Na₂Al₂Si₃O₁₀·2H₂O (Fdd2)
functional: DFT-r2SCAN
unit cell volume: 2236 Å³
number of atoms in the cell: 184
volume per atom: 12.15 Å³

Ta₂VSiC₄ (P3m1)
functional: PET-OMAD-S (machine-learned potential)
unit cell volume: 99.29 Å³
number of formula units Z: 1